First-principles data

Compound; Symmetry; Method; Result
TaCoNi14; Amm2; r²SCAN; "plasma frequency 3.37 eV; r.m.s. Fermi speed 2.01 ×10⁵ m/s; figure of merit ρ_0λ 11.0 ×10⁻¹⁶ Ω m²; lowest plasma frequency ω_p 2.84 eV; highest plasma frequency ω_p in any direction 3.66 eV; ρ × λ (best axis) 9.27 ×10⁻¹⁶ Ω m²"
Sc5Ru6Si; Immm; r²SCAN; "plasma frequency 4.10 eV; r.m.s. Fermi speed 4.47 ×10⁵ m/s; figure of merit ρ_0λ 14.3 ×10⁻¹⁶ Ω m²; lowest plasma frequency ω_p 3.00 eV; highest plasma frequency ω_p in any direction 5.63 eV; ρ × λ (best axis) 8.24 ×10⁻¹⁶ Ω m²"
LaMgCuSi2; I-4m2; r²SCAN; "plasma frequency 3.06 eV; r.m.s. Fermi speed 4.93 ×10⁵ m/s; figure of merit ρ_0λ 28.4 ×10⁻¹⁶ Ω m²; lowest plasma frequency ω_p 2.97 eV; highest plasma frequency ω_p in any direction 3.11 eV; ρ × λ (best axis) 26.2 ×10⁻¹⁶ Ω m²"
BaCaPt2Sn4; Amm2; r²SCAN; "plasma frequency 4.15 eV; r.m.s. Fermi speed 7.01 ×10⁵ m/s; figure of merit ρ_0λ 21.0 ×10⁻¹⁶ Ω m²; lowest plasma frequency ω_p 3.82 eV; highest plasma frequency ω_p in any direction 4.35 eV; ρ × λ (best axis) 17.7 ×10⁻¹⁶ Ω m²"
Y4Al5Si2; P2/m; r²SCAN; "plasma frequency 3.29 eV; r.m.s. Fermi speed 4.44 ×10⁵ m/s; figure of merit ρ_0λ 21.9 ×10⁻¹⁶ Ω m²; lowest plasma frequency ω_p 2.77 eV; highest plasma frequency ω_p in any direction 3.63 eV; ρ × λ (best axis) 18.4 ×10⁻¹⁶ Ω m²"
CuNiSe2; P-1; r²SCAN; "plasma frequency 3.35 eV; r.m.s. Fermi speed 3.68 ×10⁵ m/s; figure of merit ρ_0λ 17.0 ×10⁻¹⁶ Ω m²; lowest plasma frequency ω_p 2.84 eV; highest plasma frequency ω_p in any direction 3.72 eV; ρ × λ (best axis) 13.7 ×10⁻¹⁶ Ω m²"
Ba4Bi2N; I4/mmm; r2SCAN+rVV10; "plasma frequency 2.25 eV; r.m.s. Fermi speed 4.03 ×10⁵ m/s; figure of merit ρ_0λ 44.2 ×10⁻¹⁶ Ω m²; lowest plasma frequency ω_p 0.73 eV; highest plasma frequency ω_p in any direction 2.71 eV; ρ × λ (best axis) 31.4 ×10⁻¹⁶ Ω m²"
SrMg2Au; Cmcm; r²SCAN; "plasma frequency 4.26 eV; r.m.s. Fermi speed 5.92 ×10⁵ m/s; figure of merit ρ_0λ 17.7 ×10⁻¹⁶ Ω m²; lowest plasma frequency ω_p 3.59 eV; highest plasma frequency ω_p in any direction 4.81 eV; ρ × λ (best axis) 13.8 ×10⁻¹⁶ Ω m²"
HfTa3Mn4; P4/mmm; r²SCAN; "plasma frequency 4.53 eV; r.m.s. Fermi speed 4.30 ×10⁵ m/s; figure of merit ρ_0λ 13.3 ×10⁻¹⁶ Ω m²; lowest plasma frequency ω_p 4.09 eV; highest plasma frequency ω_p in any direction 4.74 eV; ρ × λ (best axis) 12.3 ×10⁻¹⁶ Ω m²"
Y6Au5Zn; Cmmm; r²SCAN; "plasma frequency 3.88 eV; r.m.s. Fermi speed 5.01 ×10⁵ m/s; figure of merit ρ_0λ 17.6 ×10⁻¹⁶ Ω m²; lowest plasma frequency ω_p 3.79 eV; highest plasma frequency ω_p in any direction 4.00 eV; ρ × λ (best axis) 17.2 ×10⁻¹⁶ Ω m²"
Ti8SnBi2; C2/m; r²SCAN; "plasma frequency 1.31 eV; r.m.s. Fermi speed 1.52 ×10⁵ m/s; figure of merit ρ_0λ 47.6 ×10⁻¹⁶ Ω m²; lowest plasma frequency ω_p 0.71 eV; highest plasma frequency ω_p in any direction 1.60 eV; ρ × λ (best axis) 34.3 ×10⁻¹⁶ Ω m²"
TaNi6Al; P6_3/mmc; r²SCAN; "plasma frequency 2.04 eV; r.m.s. Fermi speed 3.38 ×10⁵ m/s; figure of merit ρ_0λ 43.5 ×10⁻¹⁶ Ω m²; lowest plasma frequency ω_p 1.98 eV; highest plasma frequency ω_p in any direction 2.16 eV; ρ × λ (best axis) 34.1 ×10⁻¹⁶ Ω m²"
Pd3RhTe2; Ibam; r²SCAN; "plasma frequency 3.83 eV; r.m.s. Fermi speed 3.94 ×10⁵ m/s; figure of merit ρ_0λ 14.5 ×10⁻¹⁶ Ω m²; lowest plasma frequency ω_p 3.18 eV; highest plasma frequency ω_p in any direction 4.30 eV; ρ × λ (best axis) 12.1 ×10⁻¹⁶ Ω m²"
GaTh4Se3; Pm-3m; r2SCAN+rVV10; "plasma frequency 3.98 eV; r.m.s. Fermi speed 4.60 ×10⁵ m/s; figure of merit ρ_0λ 15.8 ×10⁻¹⁶ Ω m²"
La2MgPd4P3; P-4m2; r²SCAN; "plasma frequency 2.85 eV; r.m.s. Fermi speed 3.47 ×10⁵ m/s; figure of merit ρ_0λ 23.3 ×10⁻¹⁶ Ω m²; lowest plasma frequency ω_p 2.46 eV; highest plasma frequency ω_p in any direction 3.02 eV; ρ × λ (best axis) 20.9 ×10⁻¹⁶ Ω m²"
YPt3Ga2; P6/mmm; r²SCAN; "plasma frequency 5.96 eV; r.m.s. Fermi speed 9.04 ×10⁵ m/s; figure of merit ρ_0λ 13.1 ×10⁻¹⁶ Ω m²; lowest plasma frequency ω_p 3.75 eV; highest plasma frequency ω_p in any direction 8.85 eV; ρ × λ (best axis) 6.47 ×10⁻¹⁶ Ω m²"